Calculations on TlSnBr₂F [Imm2] with r²SCAN+rVV10 yield a cell volume V of 274.3 Å³, a number of atoms in the cell of 10 and a volume per atom of 27.43 Å³.
With DFT-r2SCAN, we obtain for Sr6Ag3Ge5 [Cm] a cell volume V (28 atoms) of 759.9 Å³ and a volume per atom of 27.14 Å³.
With DFT-r2SCAN, we obtain for MgIr₂Sn₂ [P3̄m1] a cell volume V of 94.01 Å³ and a number of atoms in the cell of 5.
Calculations on HfIrCoAl [F-43m] with r²SCAN-L yield a cell volume V of 238.0 Å³, a number of formula units Z of 4 and a volume per atom of 14.87 Å³.